DFT results

We ran r²SCAN on Ta2C (Pnnm) and found that its elastic constant (C44) is 121 GPa, its elastic constant (C55) is 121 GPa and its elastic constant (C66) is 181 GPa.